Formula	Space group	Case	Method	Result
TiLuLiO4	Pnma	-	r2SCAN	total magnetic moment per atom 0.00 μB per atom
P-6m2 WC(11-20) on Pm-3m SrTl(111)	-	-	r2SCAN+rVV10	work of separation (WoS) 2.44 J m-2; minimum distance across the interface d_min 2.61 Å; contact potential difference 1.21 eV
Rb3Ce2HoS6	C2/m	-	r2SCAN+rVV10	ΔHf -2.14 eV per atom
Hf7BiBaO16	P1	-	r2SCAN0	computed band gap Eg 2.74 eV
Y5Sc4Pd4	I4/m	-	r2SCAN	C11 85.8 GPa; C12 51.1 GPa; C13 59.5 GPa; C33 91.7 GPa; C44 29.3 GPa; C66 13.9 GPa
PaOCl	C2/m	-	r2SCAN+rVV10 shifted to the HSE06 gap	computed excess of the optical onset over the energy gap 0.05 eV; photon energy at which the direct absorption coefficient reaches 10 μm⁻¹ 1.25 eV; 589 nm absorption coefficient due to k-conserving transitions 42 per μm; ideal PCE at 0.5 μm absorber thickness (direct transitions only) 31.4 %
IrAgCs2F6	Fm-3m	-	r2SCAN	occupation n_2p per F atom 5.7; occupied F 2p band center relative to the valence band maximum -4.81 eV
InAgAuCa	F-43m	-	HSE06	wavenumber of the lowest-lying optical phonon at the Brillouin zone centre (negative if imaginary) 56.88 cm^-1
KPO2F2	Pnma	(100) surface, ending in half a plane of F over PO2, F, K, half a plane of F and K, from the bulk band edges	r2SCAN	surface ionization potential 8.61 eV
BaCa2Te3	P-3m1	-	PBEsol	θD from the mean sound velocity 216.2 K
Sn2Mg	R-3m	-	r2SCAN	reflectivity at 450 nm 67 %; reflectivity at 550 nm 70 %; reflectivity at 633 nm 66 %; reflectivity at 650 nm 65 %
NiCoPdSi6	Imm2	-	PBEsol	volume 13.6 Å³/atom